We ran r²SCAN+rVV10 on Cs<sub>2</sub>BaH<sub>4</sub> (space group P4<sub>2</sub>/ncm) and found that its net magnetisation per formula unit is 0.00 Bohr magnetons. When Ba3RuFe2S9 (space group P-3m1) is calculated with PBEsol (remark: another spin order may be lower), the magnetic moment per formula unit is 9.83 μB. We ran r²SCAN+rVV10 on Pb2USe4 (space group Pbam) and found that its total magnetic moment is 2.00 μB per formula unit. We ran r²SCAN+D4 on tetraphosphorus decasulfide (space group P-1) and found that its magnetic moment per formula unit is 0.00 μB. We ran r²SCAN+D4 on rhombohedral yttrium oxide fluoride (space group R-3m) and found that its total spin moment is 0.00 μB per formula unit. When RbCdGeAs2 (space group P-1) is calculated with r²SCAN+rVV10, the net moment is 0.00 μB/formula unit. We ran LDA on ZrVN<sub>2</sub> (space group Pmmn) and found that its magnetic moment is 0.00 μB per formula unit. When MgZr<sub>3</sub>N<sub>4</sub> (space group Pm-3m) is calculated with r2SCAN, the magnetic moment is 0.00 μB/formula unit.